Computed values

1. monoclinic AlIn$_3$NSb$_3$ [Cm]: DFT (PBEsol) unit cell volume (16 atoms) 393.9 Å³
2. orthorhombic AlZr$_3$N [Cmcm]: DFT (PBEsol) unit cell volume 341.9 Å³, number of formula units Z 4, volume per atom 17.09 Å³
3. monoclinic La$_2$SbS [C2/m]: r2SCAN meta-GGA unit cell volume 246.3 Å³, number of atoms in the cell 8
4. Li2SrNb2O7 [I4/mmm]: DFT (PBEsol) unit cell volume 280.3 Å³, number of atoms in the cell 24
5. rhombohedral TiZr$_4$N$_5$ [R$\bar{3}$m]: WC unit cell volume (hexagonal axes) 342.7 Å³, number of formula units Z 3
6. monoclinic Pt$_3$NiZr$_4$Ge$_4$ [Pm]: r2SCAN meta-GGA unit cell volume 201.0 Å³, number of formula units Z 1
7. trigonal Tl$_2$IrLiH$_6$ [P$\bar{3}$m1]: r2SCAN meta-GGA unit cell volume (10 atoms) 134.0 Å³
8. hexagonal Sn$_2$Al$_3$CoSc$_3$ [P$\bar{6}$2m]: HSE06 hybrid DFT unit cell volume (9 atoms) 170.0 Å³
9. tetragonal SbB$_4$N$_5$ [I$\bar{4}$]: MS-PBEl unit cell volume (Z = 2) 155.0 Å³
10. trigonal Pd$_9$Ca$_2$B$_5$ [P3m1]: DFT (PBE) unit cell volume (16 atoms) 244.8 Å³
11. tetragonal Mn$_3$KO$_4$ [I$\bar{4}$]: HSE06 hybrid DFT unit cell volume (16 atoms) 218.1 Å³
12. tetragonal ZnPtAgHf [I$\bar{4}$m2]: r2SCAN+SOC unit cell volume 133.3 Å³, number of atoms in the cell 8
13. trigonal Pt$_5$S$_3$Se$_6$Te [P3m1]: rev-vdW-DF2 unit cell volume 300.8 Å³, number of formula units Z 1, volume per atom 20.06 Å³
14. InNbO4 [P2/c]: r2SCAN meta-GGA unit cell volume (Z = 2) 145.5 Å³
15. ordered Hf$_{0.5}$Zr$_{0.5}$O$_2$ [P4/nbm]: r2SCAN meta-GGA unit cell volume (12 atoms) 132.7 Å³, volume per atom 11.06 Å³
16. alpha-divanadium pentoxide [Pmmn]: MACE-MPA-0+D3(BJ) (machine-learned potential) unit cell volume (14 atoms) 183.2 Å³, volume per atom 13.08 Å³